Simulation summary

At the revPBE level, hexagonal cadmium selenide shows a unit cell volume (Z = 2) of 123.2 Å³ and a volume per atom of 30.79 Å³.

According to r²SCAN+rVV10, RbSbS3 (P21) has a unit-cell volume of 293.3 Å³, a number of atoms in the cell of 10 and a volume per atom of 29.33 Å³.

At the r²SCAN level, BaCoSi2 (R-3m) shows a volume of the unit cell (hexagonal axes, 12 atoms) of 243.0 Å³.

At the r²SCAN level, NaLiO (P-43m) shows a volume of the conventional unit cell of 130.9 Å³ and a number of atoms in the cell of 12.

According to GGA-PBE, fluorite-type tin dioxide (Fm-3m) has a cell volume of 136.5 Å³ and a number of formula units Z of 4.

According to PET-OMat-S (machine-learned potential), orthorhombic AgFeMnO4 (Imma) (remark: not the ground state) has a cell volume V (Z = 4) of 335.5 Å³.

According to r²SCAN, tetragonal molybdenum disilicide has a cell volume V (6 atoms) of 80.15 Å³.

At the EAM (force field) level, trigonal Ti2TaW3 (P3m1) shows a cell volume of 101.6 Å³ and a number of formula units Z of 1.